First-principles data

## CdSnF6 (No. 148), niobium substitutional on tin
r2SCAN with HSE06 band edges results
remark: further charges may be stable
number of unpaired electrons in the +1 charge state: 0.00
number of unpaired electrons in the 0 charge state: 1